When AlHfTa5O16 (space group P2) is calculated with DFT-r2SCAN, the volume of the unit cell (23 atoms) is 264.3 Å³ and the volume per atom is 11.49 Å³. When MoHfN2 (space group P-6m2) is calculated with BEEF-vdW, the volume of the conventional unit cell (Z = 1) is 51.17 Å³.